Computed values

Within GGA-PBE, Co₂PCl (space group P3m1, No. 156) (remark: another spin order may be lower) is found to have a net magnetic moment of 1.96 μB/formula unit.
Within r2SCAN+U, Nb₇V₈AsO₃₂ (space group P1, No. 1) (remark: the magnetic order is undecided) is found to have a net magnetic moment of 4.00 μB/formula unit.
Within r²SCAN, Sr2Ca3Ga2 (space group C2/m) is found to have a net magnetic moment of 0.02 μB/formula unit.
MnSi3C2N2 (space group P-4m2) was studied in r²SCAN, where its net magnetic moment equals 0.00 μB/formula unit.